First-principles data

| compound | space group | case | method | remark | result | observed |
|---|---|---|---|---|---|---|
| FeCo$_4$La$_2$Sr$_3$O$_{15}$ | P1 | - | r2SCAN+U | - | maximum ρλ over the transport axes 134 ×10⁻¹⁶ Ω m²; spin polarization P of the electric current 100 % | - |
| SnPd$_4$Se$_8$ | F$\bar{4}$3m | - | DFT-r2SCAN | - | shear modulus G 11.3 GPa; E-modulus 31.4 GPa; lateral contraction ratio ν 0.39; ρ 6.26 g/cm3; bulk modulus of elasticity 46.5 GPa; universal anisotropy index A^U 2.2 | - |
| CrMnK$_3$O$_8$ | R3m | Ba-for-K substitution, 3a site at (0, 0, 0.19) | r2SCAN with HSE06 band edges | further charges may be stable; Its formation energy is below zero at every Fermi level, so either the crystal takes up this defect in bulk, or a competing phase that would limit it isn't listed | E$_{ZPL}$ (hole capture, initial charge 0) 0.68 eV; reorganization energy for hole capture by the q = 0 defect 0.58 eV; average phonon energy ⟨ħω⟩ for hole trapping at a defect of charge 0 69 meV; lower bound on the electron–phonon coupling strength (Huang–Rhys S) for hole capture at defect charge 0 8.4; classical barrier for nonradiative hole capture in charge state 0 0.00 eV | - |
| DyRh₃Si₂ | P6/mmm, no. 191 | CB electrons | r2SCAN + spin-orbit coupling | The undoped crystal's own electrons and holes change the coefficient by 10 μV/K or more up to 10²¹ per cm³ at 300 K, up to 10²¹ at 600 K and up to 10²¹ at 900 K, and the second set's often at heavier doping and lower temperature too. Those values hang on the overlap, and on giving electrons and holes the same relaxation time | 900 K Seebeck coefficient when doped to 1e+18 carriers per cubic centimeter -6 μV/K; 900 K Seebeck coefficient when doped to 1e+19 carriers per cubic centimeter -6 μV/K; 900 K Seebeck coefficient when doped to 1e+20 carriers per cubic centimeter -6 μV/K; 900 K Seebeck coefficient when doped to 1e+21 carriers per cubic centimeter -8 μV/K | - |
| CrN | P63/mmc | - | DFT-r2SCAN | - | average QTAIM charge of Cr 1.50 e; average QTAIM charge of N -1.50 e | - |
| WCoBaO$_6$ | C2 | - | r2SCAN + spin-orbit coupling | - | m$_L$(Co) with the spin axis along [−0.72 0 1] 0.025 μB; m$_L$(Co) with the spin axis along [1 0 0.58] 0.024 μB | - |
| Be2SeS | Cmmm | - | SCAN | - | V/N 16.5 Å³/atom | - |
| NiAs-type TiS | - | uniaxial strain ε = -3.6% along [1$\bar{1}$00] | PET-MAD-S 1.6 (machine-learned potential) | - | wavenumber of the lowest-lying optical phonon at the Brillouin zone centre (negative if imaginary) 219.2 cm^-1 | - |
| KAuCl₄ (potassium tetrachloroaurate) | P2₁/c, No. 14 | - | r2SCAN + spin-orbit coupling | The undoped crystal's own electrons and holes change the coefficient by 10 μV/K or more up to 10¹⁸ per cm³ at 900 K, and the second set's often at heavier doping and lower temperature too. Those values hang on the gap, and on giving electrons and holes the same relaxation time. r2SCAN usually makes a gap too narrow. HSE06 gives these bands a gap of 2.59 eV; The holes are so heavy that they may hop rather than move in bands, which the calculation assumes | S$_{undoped}$(900 K) -691 μV/K | - |
| Ag$_3$PO$_4$ | C2/c | - | DFT-r2SCAN | - | total (electronic + ionic) dielectric constant 9.3 | - |
| In$_3$Rh$_2$ | P$\bar{3}$m1 | - | DFT-r2SCAN | - | V/N 19.2 Å³/atom | - |
| Ni$_4$PtNb | F$\bar{4}$3m | - | PET-OMat-S (machine-learned potential) | - | wavenumber of the lowest-lying optical phonon at the Brillouin zone centre (negative if imaginary) 110.2 cm^-1 | - |
| PtRb$_2$Cl$_6$ | Fm$\bar{3}$m | Pt interstitial | r2SCAN+rVV10 with HSE06 band edges | further charges may be stable | unpaired-spin count for q = +4 0.00; unpaired-spin count for q = +2 0.00; unpaired-spin count for q = +1 1; unpaired-spin count for q = 0 0.00; unpaired-spin count for q = -1 1; unpaired-spin count for q = -2 0.00 | - |
| LaScB$_2$O$_6$ | R$\bar{3}$ | - | DFT-r2SCAN | - | absolute value of eQV_zz/h at the scandium nucleus 7.52 MHz; highest-frequency Sc NQR line 1.61 MHz; main component V$_{zz}$ of the EFG tensor at B 2.72 ×10²¹ V/m²; B-site field-gradient asymmetry parameter 0.00; absolute value of eQV_zz/h at the boron nucleus 2.67 MHz; highest-frequency B NQR line 1.34 MHz | - |
| Rh$_6$VTi | P4/mmm | - | DFT-r2SCAN | - | E$_f$ -0.55 eV atom⁻¹ | - |
| lambda-Ta$_2$O$_5$ | - | - | r2SCAN+rVV10 | - | magnetization M 0.00 μ_B/atom | - |
| Al$_3$GdSrO$_7$ | Cmm2 | - | DFT-HSE06 | - | theoretical E$_{gap}$ 5.95 eV | - |
| Pd$_4$Mo$_4$VTi$_3$ | Amm2 | - | DFT-HSE06 | doubtful: it includes the strain energy of another functional's geometry | energy per atom referenced to the I4mm atomic arrangement -0.682 meV/atom | - |
| Mg4La5Al | P4/mmm | - | PET-OMat-S (machine-learned potential) | - | Voigt–Reuss–Hill shear modulus 18.84 GPa; Young's modulus E in the Hill approximation 47.90 GPa; elastic constant C$_{11}$ 44.80 GPa; elastic constant C$_{12}$ 29.40 GPa; elastic constant C$_{13}$ 29.91 GPa; elastic constant C$_{33}$ 45.64 GPa | - |
| PtIr$_2$V | Ama2 | - | DFT-r2SCAN | - | average QTAIM charge of V 1.41 e; average QTAIM charge of Ir -0.43 e; average QTAIM charge of Pt -0.55 e | - |
| Ac$_2$SmTl$_3$Se$_6$ | C2/m | - | r2SCAN+rVV10 shifted to the HSE06 gap | 4f levels left out | theoretical absorption edge offset above E$_g$ 0.68 eV; direct absorption edge (α = 10 μm⁻¹) 3.50 eV; absorption coefficient at 589 nm from direct transitions 0.00 per μm; ideal solar cell efficiency η (thickness L = 0.5 μm, direct absorption) 7.3 % | - |
| Ru$_4$Sc$_{11}$ | Fm$\bar{3}$m | - | DFT-r2SCAN | - | mean on-site interatomic force constant (IFC) for Sc 102 N/m; mean on-site interatomic force constant (IFC) for Ru 100 N/m | - |
| Fe$_3$Cr$_3$GeAs$_2$ | P$\bar{6}$2m | (10$\bar{1}$0) surface plane, 15.3-Å-thick slab | DFT-PBEsol | - | average DOS within approximately ±0.2 eV of the Fermi level 0.900 states/eV per atom; spin polarization near E$_F$ 22.19 %; highest spin magnetic moment among all atomic sites 2.737 μB | - |
| amorphous ZrO2 | - | Rh on Zr's site, mean over sites | DFT-HSE06 | this method missed its lab check; a learned potential made the glass; often inside a band | -2 → -3 charge transition level above the valence band top, atoms fixed in the relaxed structure of charge state -2 5.31 eV; vertical charge transition level below the CBM, charge -2 to -3 -0.15 eV | - |
| Nb$_5$Hf | Cmmm | - | DFT-r2SCAN | - | bulk modulus K 157 GPa | - |
| C$_2$H$_4$N$_4$O$_3$S | P2$_1$/c | - | r2SCAN+rVV10 | - | main component V$_{zz}$ of the EFG tensor at S 18.3 ×10²¹ V/m²; S-site field-gradient asymmetry parameter 0.68; absolute value of eQV_zz/h at the sulfur nucleus 30.7 MHz; highest-frequency S NQR line 16.5 MHz | - |
| BiSc(BO3)2 | R-3 | N on O's site, in the growth that favours it most | r2SCAN with HSE06 band edges | - | ΔH$_f$ (E$_F$ = E$_{VBM}$ + E$_g$/2) 2.56 eV | - |
| Fe$_6$TiZrSc | I$\bar{4}$m2 | - | DFT-r2SCAN | - | magnetization M 1.14 μ_B/atom | - |
| HfCo5Al4 | P4/mmm | - | DFT-r2SCAN | - | main component V$_{zz}$ of the EFG tensor at Hf 13.5 ×10²¹ V/m²; Hf-site field-gradient asymmetry parameter 0.38; absolute value of eQV_zz/h at the hafnium nucleus 1099 MHz; highest-frequency Hf NQR line 232 MHz | - |
| zinc-blende AlAs | F-43m | - | r2SCAN+rVV10 | - | E$_f$ -0.61 eV atom⁻¹ | formation enthalpy -27.8 kcal/mol, or -0.603 eV/atom (298 K) |
| Ag2NiGaF7 | Imma | - | r2SCAN+U | - | magnetization M 0.00 μ_B/atom | - |
| BaSnI4 | C2/m | - | r2SCAN+rVV10 | - | occupied I 5p band centre relative to the VBM -1.72 eV | - |